Simulation summary

VRuSi in F-43m by SevenNet-l3i5 (machine-learned potential) => cell volume V (12 atoms) 183.9 Å³, volume per atom 15.33 Å³
AlBSb2 in R3m by DFT-PBEsol => cell volume V (hexagonal axes) 281.4 Å³, number of atoms in the cell 12
Hf2CSe in R-3m by DFT-r2SCAN => cell volume V (hexagonal axes) 192.9 Å³, number of atoms in the cell 12
antimony phosphide in C2/m by DFT-PBEsol => cell volume V (8 atoms) 209.8 Å³
VPt3Zn2 in P4/mmm by DFT-PBEsol => cell volume V (Z = 1) 83.58 Å³
tungsten trioxide in Amm2 by DFT-r2SCAN => cell volume V (8 atoms) 111.7 Å³
Ca2Au3Al4Si2 in Cmmm by DFT-PBEsol => cell volume V (Z = 2) 424.7 Å³, volume per atom 19.31 Å³
Pt7In in Fm-3m by DFT (LDA) => cell volume V (32 atoms) 482.9 Å³
CuAl8 in I4/mmm by DFT-r2SCAN => cell volume V 276.6 Å³, number of atoms in the cell 18, volume per atom 15.36 Å³
TlCu3SeS in C2/m by DFT-HSE06 => cell volume V (Z = 4) 471.4 Å³
PbH3Br in Cmc21 by HSE06+D3 => cell volume V 406.3 Å³, number of atoms in the cell 20
NiNbF6 in P-1 by r²SCAN+U => cell volume V 106.2 Å³, number of formula units Z 1
ZrPtS4 in C2/m by PET-OMat-S+D3(BJ) (machine-learned potential) => cell volume V 236.4 Å³, number of atoms in the cell 12
Cu3MnO4 in P-43m by r²SCAN+U => cell volume V 92.56 Å³, number of formula units Z 1
CsK2Cl3 in P-3m1 by DFT (LDA) => cell volume V 189.0 Å³, number of formula units Z 1, volume per atom 31.51 Å³
La3ZnN in P4/mmm by SevenNet-0 (machine-learned potential) => cell volume V (5 atoms) 126.2 Å³